Computed values

BaMo0.75W0.25O4 (space group I41/a), random alloy; DFT-HSE06; gaps to the conduction edge at other points (zone-boundary point k = (0, 0, 1)) 5.74 eV; gaps to the conduction edge at other points (near k = (0.38, 0.36, 1)) 5.79 eV; gaps to the conduction edge at other points (near k = (0.3, 0.06, 1)) 5.85 eV